Formula	Space group	Method	Result
monoclinic PtWTe$_4$	#10	rev-vdW-DF2	unit cell volume 157.0 Å³; number of atoms in the cell 6
monoclinic MnCoPt$_6$Ni$_6$	#8	DFT (PBEsol)	unit cell volume (Z = 2) 360.5 Å³
trigonal Mg$_2$Hf$_4$CN	#164	optB86b-vdW	unit cell volume 140.6 Å³; number of formula units Z 1; volume per atom 17.57 Å³
CrN2	P63/mmc	HSE06 hybrid DFT	unit cell volume (Z = 2) 45.52 Å³; volume per atom 7.586 Å³
trigonal TaWAl$_{10}$	#149	EAM (force field)	unit cell volume 202.2 Å³; number of formula units Z 1
MgIn3Ga2O8	Imm2	r2SCAN meta-GGA	unit cell volume 345.8 Å³; number of atoms in the cell 28
tetragonal Pb$_4$SnS$_3$Te$_2$	#107	DFT (PBE)	unit cell volume (Z = 2) 601.2 Å³; volume per atom 30.06 Å³
SnSiC2	I-42d	PET-OMat-S (machine-learned potential)	unit cell volume (16 atoms) 209.7 Å³
La3FeGa3Ge2	P-62m	r2SCAN meta-GGA	unit cell volume 201.9 Å³; number of atoms in the cell 9
tetragonal CeAgAl$_3$	#107	r2SCAN meta-GGA	unit cell volume (10 atoms) 205.9 Å³
rhombohedral CaLaPTe	#160	r2SCAN+rVV10	unit cell volume (hexagonal axes, Z = 3) 357.0 Å³
α-sodium aluminum hexahydride	-	r2SCAN+rVV10	unit cell volume (Z = 2) 220.8 Å³; volume per atom 11.04 Å³